DFT results

DFT-LDA run on La10MgCd (I4/mmm) finished: volume = 33 Å3/atom
DFT (r2SCAN) run on Ti2PtAl intermetallic (Immm) finished: volume = 16 Å3/atom
DFT (r2SCAN) run on ordered Ga0.25Al0.75 (P6_3/mmc) finished: volume = 16 Å3/atom
DFT (r2SCAN) run on CrZn7 intermetallic (Fm-3m) finished: volume = 14 Å3/atom
hybrid DFT (HSE06) run on MgSn5 intermetallic (P-6m2) finished: volume = 26 Å3/atom
N12 run on Nb2ZnAl3 intermetallic (R-3m) finished: volume = 15 Å3/atom
PET-MAD-S 1.6 (machine-learned potential) run on barium hexafluorostannate (BaSnF6) (R-3) finished: volume = 15 Å3/atom
HSE06+D3(BJ) run on Hf2SSe2Te (P3m1) finished: volume = 24 Å3/atom
optPBE-vdW run on FeCoNi2 intermetallic (I4/mmm), -1.2% isotropic strain within the (001) plane finished: volume = 11 Å3/atom
DFT (PBEsol) run on Li7O2Cl3 (I4/mmm), at 6 GPa finished: volume = 11 Å3/atom
DFT (r2SCAN) run on Na2Pd4Ga3 (Cmce) finished: volume = 17 Å3/atom
GFN1-xTB (tight binding) run on Ge2Si2C (R3m), +1.2% isotropic strain within the (0001) plane finished: volume = 18 Å3/atom
r²SCAN+rVV10 run on RbTl4Cl5 (rubidium thallium chloride) (Immm) finished: volume = 33 Å3/atom
r²SCAN+rVV10 run on CsHgPuSe3 (cesium mercury plutonium selenide) (Cmcm) finished: volume = 32 Å3/atom
DFT (PBEsol) run on AlB3N4 (P-43m), -1.5% [111] uniaxial strain finished: volume = 7 Å3/atom
MACE-MPA-0 (machine-learned potential) run on ScZrBi intermetallic (I4/mmm), -4.5% isotropic strain within the (110) plane finished: volume = 23 Å3/atom